DFT results

Q: What does r²SCAN+rVV10 give for monoclinic Mn2 Se6 V1 [C2/m] (temperature: 300 K) (remark: metallic, and in good metals electrons carry most of the heat; the lattice part leaves out scattering by electrons, so may be too high)?
A: The intragrain lattice thermal conductivity along a for a grain size of 100 nm is 2.1 W/m-K, the phonon thermal conductivity in the b direction inside one 100 nm grain is 6.1 W/m-K and the κL ∥ c (within one 100 nm grain) is 1.8 W/m-K.